Computed values

Ir12P7Y2 (P-3, #147) / r2SCAN / resistivity times mean free path along worst axis: 36.5 ×10⁻¹⁶ Ω m²
C2SbSeZr4 (P-6m2, #187) / r2SCAN / resistivity times mean free path along worst axis: 61.2 ×10⁻¹⁶ Ω m²
Y2Cu3Zn2 (C2/m) / r2SCAN / resistivity times mean free path along worst axis: 19.4 ×10⁻¹⁶ Ω m²
AlLa2Ru2 (Cmce, #64) / r2SCAN / resistivity times mean free path along worst axis: 24.7 ×10⁻¹⁶ Ω m²
Ca4Mg3 (P6/mmm, #191) / r2SCAN / resistivity times mean free path along worst axis: 14.6 ×10⁻¹⁶ Ω m²
Pt3Y3Zn (Cmcm, #63) / r2SCAN / resistivity times mean free path along worst axis: 38.5 ×10⁻¹⁶ Ω m²
Cs7O (P-6m2) / r2SCAN / resistivity times mean free path along worst axis: 69.7 ×10⁻¹⁶ Ω m²
Al3Cu2La2 (C2/m, #12) / r2SCAN / resistivity times mean free path along worst axis: 24.0 ×10⁻¹⁶ Ω m²
Mg4Pt (Pbam) / r2SCAN / resistivity times mean free path along worst axis: 14.1 ×10⁻¹⁶ Ω m²
Pd8SeSn2 (C2/m, #12) / r2SCAN / resistivity times mean free path along worst axis: 36.1 ×10⁻¹⁶ Ω m²
YAg2CuF8 (P-1) / r²SCAN+U / resistivity times mean free path along worst axis: 308 ×10⁻¹⁶ Ω m² / spin polarisation of current: 100 %
Sc2CuGe2 (C2/m) / r2SCAN / resistivity times mean free path along worst axis: 34.8 ×10⁻¹⁶ Ω m² / spin polarisation of current: 19 %
GeSmTi (P4/nmm, #129) / r2SCAN / resistivity times mean free path along worst axis: 70.3 ×10⁻¹⁶ Ω m² / spin polarisation of current: 58 %
PPt5V (P4/mmm, #123) / r2SCAN / resistivity times mean free path along worst axis: 28.7 ×10⁻¹⁶ Ω m² / spin polarisation of current: 14 %
Ti2Pd2Cu3 (C2/m) / r2SCAN / resistivity times mean free path along worst axis: 46.0 ×10⁻¹⁶ Ω m²